DFT results

Within r2SCAN meta-GGA, the Br interstitial in intermetallic CoAl3 in C2/m, monoclinic (remark: with the framework broken) is found to have an Eb of one added Br atom of -2.33 eV.